intermetallic AgAl3 [#59]
functional: EAM (force field)
cell volume V (Z = 2): 133.3 Å³
volume per atom: 16.66 Å³

sodium lanthanum technetium oxide NaLaTcO4 [#39]
functional: r2SCAN
cell volume V: 372.7 Å³
number of formula units Z: 4

thorium cobalt silicide ThCoSi [#109]
functional: r2SCAN
cell volume V: 231.5 Å³
number of formula units Z: 4
volume per atom: 19.29 Å³

LaCuZnAl2 [I-4m2]
functional: SOGGA
cell volume V: 189.1 Å³
number of atoms in the cell: 10
volume per atom: 18.91 Å³